* Sc2Ag3Ga2 (Cmmm): r2SCAN absorption of a small sphere in water (400 to 700 nm) 17 μm²/μm³, absorption of a small sphere in water (700 to 1350 nm) 5.8 μm²/μm³